Computed values

Y₂MoSiO₈ in I4̄, hole-type charge carriers by r2SCAN + SOC (remark: The holes are so heavy that they may hop rather than move in bands, which the calculation assumes) => maximum PF/τ at 300 K 20 ×10¹⁰ W/(m K² s), maximum PF/τ at 600 K 20 ×10¹⁰ W/(m K² s), maximum PF/τ at 900 K 19 ×10¹⁰ W/(m K² s)
CuCdGaS3 in Cm, electrons by r2SCAN + SOC (remark: The undoped crystal's own electrons and holes change the coefficient by 10 μV/K or more up to 10¹⁸ per cm³ at 900 K, and the second set's often at heavier doping and lower temperature too. Those values hang on the gap, and on giving electrons and holes the same relaxation time. r2SCAN usually makes a gap too narrow. HSE06 gives these bands a gap of 1.42 eV) => maximum power factor per unit relaxation time (PF/τ) for Seebeck magnitudes ≥ 100 μV/K at 900 K 7.5 ×10¹⁰ W/(m K² s)